DFT results

SrAl2Ge2 (space group Pnma) | r²SCAN | Im ε_inter at ħω = 3 eV: 29 | Im ε_inter at ħω = 5 eV: 7.9